Compound & Symmetry & System & Method & Result \\
\hline
TiFrI$_{3}$ & C2/m, no. 12 & - & r2SCAN+U+rVV10 & electron density of states mass 9.5 m_e; effective density of conduction states at 300 K 7.3e+20 per cm³; distance to the next conduction band of its spin 0.00 eV; hole mass 8.0 m_e; hole density of states mass 7.1 m_e; effective density of valence states at 300 K 4.7e+20 per cm³ \\
V4Mo2O13 & P1 & - & r2SCAN+U and HSE06 & largest longitudinal e 0.83 C/m²; largest longitudinal d 8.3 pC/N; largest shear d 11.3 pC/N; size of hydrostatic d 3.7 pC/N; largest longitudinal g 77.7 mV m/N; largest thickness coupling k2 5.0 % \\
Hg2CdSeS2 & Cmc21 & - & r2SCAN+rVV10 & elastic constant (C44) 11.7 GPa; elastic constant (C55) 11.7 GPa; elastic constant (C66) 12.6 GPa \\
YScS3 & Pnma & at 600 K & r2SCAN & lattice thermal conductivity 1.3 W/(m K); isotopically pure lattice thermal conductivity 1.3 W/(m K); lattice thermal conductivity in 100 nm grains 1.2 W/(m K); lattice thermal diffusivity 0.67 mm²/s; isochoric heat capacity 1.97 MJ/(m³ K); heat capacity weighted anharmonic linewidth percent of frequency 5.4 \\